DFT results

r2SCAN+rVV10 predicts that C8H8Br2 [P2_1/c, No. 14] has an average on-site force constant of C of 743 N/m, an average on-site force constant of H of 224 N/m and an average on-site force constant of Br of 131 N/m.
DFT (r2SCAN) predicts that the rubidium manganese hydride Rb3MnH5 [I4/mcm, No. 140] has an average on-site force constant of Rb of 25 N/m, an average on-site force constant of Mn of 155 N/m and an average on-site force constant of H of 41 N/m.
DFT (r2SCAN) gives the barium hafnium oxide Ba4HfO6 [R-3c, No. 167] an average on-site force constant of Ba of 103 N/m, an average on-site force constant of Hf of 332 N/m and an average on-site force constant of O of 113 N/m.
r2SCAN+rVV10 predicts that La2GeI2 [R-3m, No. 166] has an average on-site force constant of La of 99 N/m, an average on-site force constant of Ge of 85 N/m and an average on-site force constant of I of 45 N/m.
DFT (r2SCAN) gives the potassium gadolinium vanadium oxide K3GdV2O8 [P2_1/m, No. 11] an average on-site force constant of K of 41 N/m, an average on-site force constant of Gd of 191 N/m, an average on-site force constant of V of 833 N/m and an average on-site force constant of O of 227 N/m.
DFT (r2SCAN) predicts that the lanthanum ruthenium boride LaRu3B2 [P6/mmm, No. 191] has an average on-site force constant of La of 89 N/m, an average on-site force constant of Ru of 193 N/m and an average on-site force constant of B of 141 N/m.
DFT (r2SCAN) predicts that rhabdophane-type lanthanum phosphate has an average on-site force constant of La of 194 N/m, an average on-site force constant of P of 1015 N/m and an average on-site force constant of O of 324 N/m.
DFT (r2SCAN) predicts that Ti3B4 [Immm] has an average on-site force constant of Ti of 266 N/m and an average on-site force constant of B of 256 N/m.
r2SCAN+U gives BaCo2(PO4)2 [R-3, No. 148] an average on-site force constant of Ba of 70 N/m, an average on-site force constant of Co of 184 N/m, an average on-site force constant of P of 974 N/m and an average on-site force constant of O of 322 N/m.
DFT (r2SCAN) gives BaAl4Sb2O12 [I4/m, No. 87] an average on-site force constant of Ba of 77 N/m, an average on-site force constant of Al of 318 N/m, an average on-site force constant of Sb of 654 N/m and an average on-site force constant of O of 270 N/m.
DFT (r2SCAN) gives the calcium nickel germanide CaNiGe2 [Cmcm, No. 63] an average on-site force constant of Ca of 71 N/m, an average on-site force constant of Ni of 131 N/m and an average on-site force constant of Ge of 121 N/m.
DFT (r2SCAN) predicts that antiperovskite Sc3AlC [Pm-3m, No. 221] has an average on-site force constant of Sc of 144 N/m, an average on-site force constant of Al of 77 N/m and an average on-site force constant of C of 184 N/m.
DFT (r2SCAN) gives SrSiN2 [P2_1/c, No. 14] an average on-site force constant of Sr of 104 N/m, an average on-site force constant of Si of 571 N/m and an average on-site force constant of N of 320 N/m.
DFT (r2SCAN) gives α-scandium an average on-site force constant of Sc of 79 N/m.
DFT (r2SCAN) gives scandium phosphate [P6_3mc, No. 186] an average on-site force constant of Sc of 369 N/m, an average on-site force constant of P of 1034 N/m and an average on-site force constant of O of 354 N/m.
r2SCAN+rVV10 predicts that the francium lithium bismuth bromide Fr2LiBiBr6 [Fm-3m, No. 225] has an average on-site force constant of Fr of 20 N/m, an average on-site force constant of Li of 16 N/m, an average on-site force constant of Bi of 124 N/m and an average on-site force constant of Br of 40 N/m.